Simulation summary

Formula, Space group, Theory, Result
Ag2PbO2, C2/c, HSE, calculated band gap 2.25 eV
h-YFeO3, P63/mmc, a test of r2SCAN+U's magnetic order (no splitting calculated), mean altermagnetic splitting in HSE06 0.000 eV